Simulation summary

crystal & symmetry & case & theory & remark & result & measured \\
\hline
MgV5O10 & P1 & - & hybrid DFT (HSE06) & - & calculated minimum direct band gap 1.47 eV & - \\
HfGeTe & P4/nmm & - & DFT (r2SCAN) & - & heat of formation -0.76 eV atom⁻¹ & - \\
iron platinum & Pmma & - & HSEsol & - & calculated band gap E$_g$ 0.00 eV & FePt (P4/mmm): band gap 0 eV (metallic, no gap) \\
PdCaP$_2$O$_7$ & Imma & Pd self-interstitial, Δμ at the growth limit of lowest defect ΔH$_f$ & r2SCAN with HSE06 band edges & further charges may be stable & formation energy at the VBM for charge state +1 1.95 eV; formation energy at the VBM for charge state 0 2.97 eV & - \\
Fe$_8$Co$_2$Ga intermetallic & C2/m & - & DFT-PBEsol & - & phonon-limited resistivity along the most conductive direction at 300 K 6.34 uOhm cm; average transport spin polarization P (phonon scattering only) 88 %; abs(mean current spin polarization), e–ph scattering only 88 %; largest phonon-limited transport spin polarisation along any direction 92 % & - \\
titanium manganese palladium antimonide (Ti$_2$MnPdSb$_2$) & R3m & - & DFT (r2SCAN) & - & elastic stiffness C11 171 GPa; elastic stiffness C12 68.3 GPa; elastic stiffness C13 60.9 GPa; elastic stiffness C33 180 GPa; elastic stiffness C44 49.5 GPa; elastic stiffness C14 -9.5 GPa & - \\
Hf$_2$ON$_2$ & I4/mmm & Hf vacancy, Δμ at the growth limit of lowest defect ΔH$_f$ & r2SCAN with HSE06 band edges & further charges may be stable & formation energy at the VBM for charge state +4 7.34 eV; formation energy at the VBM for charge state +3 8.10 eV; formation energy at the VBM for charge state +2 8.00 eV; formation energy at the VBM for charge state +1 9.34 eV; formation energy at the VBM for charge state 0 10.80 eV; formation energy at the VBM for charge state -1 12.54 eV & - \\
Sc$_5$Pd$_4$Ag intermetallic & P4/mmm & neutral Ag vacancy, Ag-rich conditions & DFT (r2SCAN) & - & defect formation energy without geometry optimisation 1.33 eV & - \\
NaInP2Se3S3 & P1 & - & PET-OMat-S+D3(BJ) (machine-learned potential) & - & heat of formation -0.52 eV atom⁻¹ & - \\
Pd$_4$ZnAl$_3$ intermetallic & R3 & - & r2SCAN, intrinsic part, bands filled at 300 K & - & collinear spin Hall conductivity from r2SCAN with spins parallel to the spin current 175 ħ/e S/cm; spin Hall conductivity (r2SCAN) 423 ħ/e S/cm & - \\
Hf$_{33.33}$O$_{66.67}$ glass (at.%) & - & Ru substituting for Hf, avg. over sites & hybrid DFT (HSE06) & this method missed its lab check; a learned potential made the glass & E$_t$ − E$_V$, vertical transition -2 → -1 2.51 eV; vertical charge transition level below the CBM, charge -2 to -1 3.11 eV & - \\
C$_{10}$H$_8$Br$_4$Cu$_2$S$_8$ & P2$_1$/c & - & r2SCAN+rVV10 & - & shear modulus 7.3 GPa; Young's modulus 19.1 GPa; ν 0.30; ρ 2.76 g/cc; bulk modulus 14.4 GPa; universal anisotropy factor A$_U$ 2.4 & - \\
KPrP4O12 & C2/c & - & DFT (r2SCAN) & 4f levels left out & distance to the convex hull 0.0 meV per atom; ρ 3.31 g/cc & - \\
thorium selenide (Th$_2$Se$_5$) & Pbcn & N substituting for Se, crystallographic site 8d, x/a = 0.11, y/b = 0.1, z/c = 0.36 & hybrid DFT (HSE06) & - & ε(0/-1) − E$_v$ 0.00 eV; E$_c$ − ε(0/-1) 1.36 eV & - \\
titanium(IV) oxide & C2/m & - & r2SCAN + SOC & - & r2SCAN E$_g$ w/ SOC 2.63 eV & TiO2 (TiO2(B)): band gap 3.0 eV (n-type) \\
barium platinum phosphide (BaPt$_2$P$_2$) & I4/mmm & - & hybrid DFT (HSE06) & - & calculated band gap E$_g$ 0.00 eV & - \\